Calculated properties

At the Stillinger-Weber (force field) level, CdHgZn2S4 [P3m1] shows a volume of the conventional unit cell of 177.9 Å³, a number of atoms in the cell of 8 and a volume per atom of 22.24 Å³.

At the r2SCAN level, ErZnF₅ [Immm, no. 71] shows a volume of the conventional unit cell (Z = 4) of 321.2 Å³.

According to SevenNet-0+D3(BJ) (machine-learned potential), ZnCd₅O₆ [P31m, no. 157] has a volume of the conventional unit cell of 189.5 Å³ and a number of formula units Z of 1.

At the rev-vdW-DF2 level, W₃Se₅Te [Cm, no. 8] shows a volume of the conventional unit cell of 388.3 Å³, a number of atoms in the cell of 18 and a volume per atom of 21.57 Å³.

According to PBE, KNa3Cu4Mo4N8 [I-4m2] has a volume of the conventional unit cell (40 atoms) of 619.5 Å³.

At the LDA level, ordered AlAs₀.₅P₀.₅ [P-4m2, no. 115] shows a volume of the conventional unit cell of 84.78 Å³ and a number of atoms in the cell of 4.

At the r2SCAN level, Mg₂HgO₃ [Cmcm, no. 63] shows a volume of the conventional unit cell (Z = 4) of 273.6 Å³.

According to r2SCAN, TiNbN2 [R-3m] has a volume of the conventional unit cell (hexagonal axes) of 121.5 Å³, a number of formula units Z of 3 and a volume per atom of 10.13 Å³.

At the PBEsol level, BAl₆P₆Sb [R3m, no. 160] shows a volume of the conventional unit cell (hexagonal axes) of 850.5 Å³ and a number of formula units Z of 3.

At the PBEsol level, In3AlBi4 [R3m] shows a volume of the conventional unit cell (hexagonal axes) of 873.8 Å³ and a number of atoms in the cell of 24.

At the rVV10 level, C₈H₇BrS₂ [P-1, no. 2] shows a volume of the conventional unit cell of 429.4 Å³ and a number of atoms in the cell of 36.

At the r2SCAN level, Cr₄AlC₃ [P6₃/mmc, no. 194] shows a volume of the conventional unit cell of 164.0 Å³ and a number of atoms in the cell of 16.